Formula	Space group	Functional	Result
Nb3S2	I4/mmm	r²SCAN+rVV10	unit cell volume 173.0 Å³; number of formula units Z 2
tetragonal GeO8Th3	I-42m, no. 121	DFT (r2SCAN)	cell volume V (24 atoms) 340.3 Å³